| Crystal | Space group | Method | Result |
|---|---|---|---|
| NbRhB3 | Cmcm | r2SCAN | cell volume (20 atoms) 188.4 Å³ |
| CSb7 | P321 | r2SCAN+rVV10 | volume of the conventional unit cell 1361 Å³; number of formula units Z 6 |
| monoclinic Cs2CaCd2Se4 | No. 12 | BEEF-vdW | cell volume 615.2 Å³; number of atoms in the cell 18 |
| rhombohedral ErAlO3 | No. 167 | PBEsol | unit-cell volume (hexagonal axes, Z = 6) 299.3 Å³ |
| rhombohedral In4GaSb5 | No. 166 | r2SCAN | unit cell volume (hexagonal axes) 819.2 Å³; number of atoms in the cell 30 |
| cubic Zn3MoN4 | No. 215 | HSE06 | cell volume 97.04 Å³; number of formula units Z 1; volume per atom 12.13 Å³ |
| rhombohedral SnSe2 | No. 166 | vdW-DF-cx | volume of the unit cell (hexagonal axes, Z = 3) 241.7 Å³ |
| rhombohedral TaNb2HfC3 | No. 160 | MACE-MPA-0 (machine-learned potential) | unit cell volume (hexagonal axes, Z = 3) 270.3 Å³ |
| tetragonal BaSr2Zn | No. 123 | OFR2 | cell volume (Z = 1) 168.3 Å³ |
| monoclinic Ta3NbGe2Se2 | No. 5 | PBE | unit cell volume 284.0 Å³; number of formula units Z 2; volume per atom 17.75 Å³ |
| cubic Gd3Ru2Ga | No. 227 | PBE+U | volume of the unit cell (96 atoms) 2079 Å³ |
| cubic MgPt | No. 198 | r2SCAN | cell volume V 128.0 Å³; number of formula units Z 4 |
| monoclinic MnSn2O5 | No. 9 | HSE06 | unit cell volume 391.7 Å³; number of formula units Z 4 |
| monoclinic RbTlTe3 | No. 15 | r2SCAN+rVV10 | cell volume 731.8 Å³; number of formula units Z 4 |
| monoclinic Li4TiV3O8 | No. 12 | r2SCAN+U | unit cell volume 288.6 Å³; number of atoms in the cell 32; volume per atom 9.020 Å³ |
| trigonal CoPdSn2 | No. 164 | HSE06 | conventional cell volume 72.53 Å³; number of formula units Z 1 |
| triclinic CsTaOI3Br | No. 1 | rVV10 | unit cell volume 234.0 Å³; number of atoms in the cell 7 |
| monoclinic SrMg3Ge8O20 | No. 6 | MACE-MPA-0 (machine-learned potential) | unit cell volume 348.0 Å³; number of atoms in the cell 32 |
| Ba2NbO3N | Cmcm | r2SCAN | conventional cell volume (28 atoms) 457.5 Å³; volume per atom 16.34 Å³ |
| tetragonal Mg2CuInS4 | No. 121 | PBE0 | unit cell volume 353.7 Å³; number of formula units Z 2 |
| cubic ErPt2 | No. 227 | PBEsol | cell volume V (24 atoms) 431.3 Å³ |
| rock-salt ScN | No. 225 | r2SCAN+SOC | cell volume V (Z = 4) 91.58 Å³; volume per atom 11.45 Å³ |
| trigonal SrNiSO6 | No. 149 | LDA | volume of the conventional unit cell (Z = 1) 98.95 Å³ |
| AgCu | Pmma | PET-OMAD-S (machine-learned potential) | conventional cell volume 56.13 Å³; number of atoms in the cell 4 |